formula & space group & case & method & remark & m$_{e}$* [m₀] \\
\hline
triclinic SnSi$_{2}$P$_{3}$ & P1 & - & r2SCAN meta-GGA & doubtful & 0.29 \\
monoclinic KAuH$_{2}$S$_{2}$ & Pm & on the lattice of RbAuH2S2 & DFT (PBEsol) & - & 0.23 \\